With DFT-r2SCAN, we obtain for an isolated Cr solute atom in Au [Fm$\bar{3}$m] (remark: it replaces Au) a solution energy referenced to the solute's elemental chemical potential of -0.28 eV, a dissolution enthalpy under solute-saturated conditions of 0.12 eV, a solute relaxation volume of -1.9 Å³ per solute atom and a solute magnetic moment of 3.8 Bohr magnetons.

With DFT-r2SCAN, we obtain for a dilute Si solute in CaPd2P2 [I4/mmm] (remark: it replaces P; with a chemical potential of -0.46 eV for the replaced atom) a solution energy referenced to the solute's elemental chemical potential of -0.39 eV.

Calculations on an isolated Ni solute atom in Co$_2$B [I4/mcm] with DFT-r2SCAN (remark: it replaces Co; with a chemical potential of 0.0 eV for the replaced atom) yield a solution energy referenced to the solute's elemental chemical potential of 0.03 eV.

With DFT-r2SCAN, we obtain for a dilute substitutional Ti impurity at the Ir site in IrO$_2$ [P4$_2$/mnm] (remark: with a chemical potential of -0.65 eV for the replaced atom) a solution energy referenced to the solute's elemental chemical potential of -7.29 eV.

With DFT-r2SCAN, we obtain for a dilute Ca solute in BaIr2Si2 [P21/c] (remark: it replaces Ba; with a chemical potential of -1.87 eV for the replaced atom) a solution energy referenced to the solute's elemental chemical potential of -1.57 eV.

Calculations on a dilute Zr solute in Y3Mg7Ru [P63/mmc] with DFT-r2SCAN (remark: it replaces Y; with a chemical potential of -0.38 eV for the replaced atom) yield a solution energy referenced to the solute's elemental chemical potential of 0.04 eV.

Calculations on a dilute Mn solute in CoSn3 [Cmce] with DFT-r2SCAN (remark: it replaces Co; with a chemical potential of 0.0 eV for the replaced atom) yield a solution energy referenced to the solute's elemental chemical potential of -0.02 eV.

With DFT-r2SCAN, we obtain for a dilute Mn solute in RhTe [P63/mmc] (remark: it replaces Te; with a chemical potential of -0.73 eV for the replaced atom) a solution energy referenced to the solute's elemental chemical potential of -0.52 eV.

With DFT-r2SCAN, we obtain for an isolated Al solute atom in eta-carbide-type Cu$_3$Ti$_3$O (remark: it replaces Cu; with a chemical potential of -0.02 eV for the replaced atom) a solution energy referenced to the solute's elemental chemical potential of -1.11 eV.

With DFT-r2SCAN, we obtain for an isolated Si solute atom in NiB [Cmcm] (remark: it replaces B; with a chemical potential of 0.0 eV for the replaced atom) a solution energy referenced to the solute's elemental chemical potential of 1.51 eV.

With DFT-r2SCAN, we obtain for an isolated La solute atom in L12 Al$_3$Sc (remark: it replaces Sc; with a chemical potential of -1.92 eV for the replaced atom) a solution energy referenced to the solute's elemental chemical potential of -0.63 eV.

Calculations on an isolated Sr solute atom in CoTiAs [Pnma] with DFT-r2SCAN (remark: it replaces Ti; with a chemical potential of -1.88 eV for the replaced atom) yield a solution energy referenced to the solute's elemental chemical potential of 1.41 eV.

Calculations on an isolated Ti solute atom in B2 CoFe with DFT-r2SCAN (remark: it replaces Fe; with a chemical potential of -0.43 eV for the replaced atom) yield a solution energy referenced to the solute's elemental chemical potential of -0.63 eV.

With DFT-r2SCAN, we obtain for an isolated Ga solute atom in α-Zr [P6$_3$/mmc] (remark: it replaces Zr) a solution energy referenced to the solute's elemental chemical potential of -0.94 eV, a dissolution enthalpy under solute-saturated conditions of 0.64 eV, a solute relaxation volume of -10.9 Å³ per solute atom and a strongest impurity–vacancy binding energy (vacancy on a neighbouring site) of 0.05 eV.